| Compound | Space group | Functional | Unit-cell volume (8 atoms) [Å³] |
|---|---|---|---|
| In2AlBN4 | Pm | PET-MAD-S 1.6 (machine-learned potential) | 90.98 |